Calculated properties

[r²SCAN] Ce3NiPt2In3 (space group #189): Ni-site Vzz = 3.33 ×10²¹ V/m², Ni quadrupolar asymmetry parameter ηQ = 0.00, absolute value of the nuclear quadrupole coupling constant of nickel = 13.1 MHz, highest pure quadrupole resonance frequency of nickel = 6.53 MHz
[r²SCAN] Hf2TiNi2Pd2As4 (space group #6): vibrational Helmholtz free energy at 50 K = 31 meV/atom, vibrational Helmholtz free energy at 100 K = 27 meV/atom, vibrational Helmholtz free energy at 200 K = 9 meV/atom, vibrational Helmholtz free energy at 298 K = -21 meV/atom, vibrational Helmholtz free energy at 600 K = -154 meV/atom, vibrational Helmholtz free energy at 1000 K = -390 meV/atom